Sb<sub>2</sub>AsTe (R-3m); r2SCAN+rVV10; calculated energy gap 0.00 eV
beta-KSiH<sub>3</sub> (Pnma), holes; HSE06+SOC; S (300 K, doping 1e+18 cm⁻³) 651 μV K⁻¹; S (300 K, doping 1e+19 cm⁻³) 453 μV K⁻¹; S (300 K, doping 1e+20 cm⁻³) 257 μV K⁻¹; S (300 K, doping 1e+21 cm⁻³) 74 μV K⁻¹
Rb<sub>2</sub>P<sub>3</sub> (Fddd); r2SCAN+rVV10; distance to the convex hull 0.0 meV atom⁻¹; energy of cohesion 3.03 eV atom⁻¹; crystallographic density D<sub>x</sub> 2.80 g/cm3
CaYPd<sub>2</sub>P<sub>2</sub> (P-3m1); r²SCAN; average interband dielectric loss factor ε″ over the 800–2500 nm band 12
Pb4SSeTe2 (R-3m); DFT-LDA (remark: without LO-TO splitting); highest optical phonon frequency at Γ 191 cm⁻¹
Rb<sub>3</sub>ZnCl<sub>5</sub> (I4/mcm); r2SCAN+rVV10; shortest Zn–Cl bond length 2.25 Å; shortest Rb–Cl bond length 3.21 Å
Re3Ni (P63/mmc); r²SCAN; bulk modulus B<sub>0</sub> 357 GPa
a-Ga<sub>0.9</sub>Hf<sub>0.1</sub>O<sub>1.33</sub>N<sub>0.15</sub>/Ge; r2SCAN with hybrid band edges (remark: a learned potential made the glass; this method failed its lab check); conduction-band offset ΔE<sub>c</sub> (barrier for electrons) 0.589 eV; valence-band offset ΔE<sub>v</sub> (barrier for holes) 3.138 eV
Al3NAs2 (I-4m2), at 8 GPa; HSEsol; calculated energy gap 1.16 eV
BaAgW<sub>2</sub>O<sub>8</sub> (P-1); r²SCAN; elastic constant C<sub>11</sub> 143 GPa; elastic constant C<sub>12</sub> 69.5 GPa; elastic constant C<sub>13</sub> 39.8 GPa; elastic constant C<sub>22</sub> 160 GPa; elastic constant C<sub>23</sub> 50.9 GPa; elastic constant C<sub>33</sub> 62.6 GPa
Y<sub>2</sub>Pt<sub>3</sub>Zn (P6<sub>3</sub>/mmc); r²SCAN; ε′(633 nm) 2.2; dielectric loss factor ε″ at 633 nm wavelength 21
Mn3Cr3O8 (C2/m); r2SCAN+U; magnetic polarization J 0.23 T
Tb<sub>6</sub>Ni<sub>2</sub>Ga (Immm); r²SCAN; width of the hyperbolic frequency range 0.00 eV; average interband dielectric loss factor ε″ over the 800–2500 nm band 41
Ti<sub>4</sub>SiN<sub>3</sub> (P6<sub>3</sub>/mmc); r²SCAN; mean Bader atomic volume of titanium 8.4 Å3; mean Bader atomic volume of silicon 19.9 Å3; mean Bader atomic volume of nitrogen 11.2 Å3
RbSH (P2<sub>1</sub>/m), electrons; HSE06+SOC; S (300 K, doping 1e+18 cm⁻³) -373 μV K⁻¹; S (300 K, doping 1e+19 cm⁻³) -185 μV K⁻¹; S (300 K, doping 1e+20 cm⁻³) -55 μV K⁻¹
Ta<sub>4</sub>Pd (Fmmm); r²SCAN; enthalpy of formation -0.12 eV atom⁻¹
Cd<sub>3</sub>(AsO<sub>4</sub>)<sub>2</sub> (P2<sub>1</sub>/c), C-for-O substitution, 4e site, x = 0.12, y = 0.56, z = 0.11, in the growth limit that most favours the defect; r2SCAN with HSE06 band edges (remark: further charges may be stable); defect formation energy ΔH<sub>D</sub>,q (q = +4, E<sub>F</sub> = E<sub>V</sub>) -4.64 eV; defect formation energy ΔH<sub>D</sub>,q (q = +1, E<sub>F</sub> = E<sub>V</sub>) 1.67 eV; defect formation energy ΔH<sub>D</sub>,q (q = 0, E<sub>F</sub> = E<sub>V</sub>) 4.64 eV; defect formation energy ΔH<sub>D</sub>,q (q = -1, E<sub>F</sub> = E<sub>V</sub>) 8.51 eV
Ni2S3 (R-3c); r²SCAN; bulk modulus B<sub>0</sub> 110 GPa
Sr2AlTaO6 (P4/mmm); HSE; calculated energy gap 2.48 eV
Ca<sub>5</sub>Al<sub>2</sub>Si<sub>2</sub>N<sub>8</sub> (Pbcn), T/K = 300; r²SCAN; phonon thermal conductivity 4.5 W/m·K; isotopically pure lattice thermal conductivity 4.6 W/m·K; phonon thermal conductivity for a grain size of 100 nm 3.3 W/m·K; thermal diffusivity α (lattice only) 2.0 mm²/s; volumetric heat capacity at constant volume 2.29 MJ/(m³ K); heat-capacity-weighted phonon–phonon linewidth in per cent of frequency 1.7
rhombohedral BiFeO<sub>3</sub>, transition: Néel; HSE06 fit to orders, Monte Carlo; antiferromagnetic ordering temperature T_N by HSE06 total-energy mapping 501 K [measured: Néel temperature = 367 °C (rhombohedral perovskite, approximate)]
KIn<sub>3</sub>Te<sub>5</sub> (P2<sub>1</sub>3); r2SCAN+rVV10; enthalpy of formation -0.59 eV atom⁻¹
LaCu<sub>4</sub>Al<sub>8</sub> (C2/m), Zn-for-Al substitution (14-fold site), 1/16 substitution; mBEEF; density of electronic states g(E) within roughly 0.4 eV on either side of the Fermi level 0.259 states/eV per atom
C<sub>9</sub>H<sub>14</sub>Cl<sub>6</sub>N<sub>2</sub>O<sub>4</sub> (P2<sub>1</sub>); r2SCAN+rVV10; m<sub>h</sub>* (3° from a) 5.1 m₀; hole effective mass at 3° from the normal to the ab plane 22 m₀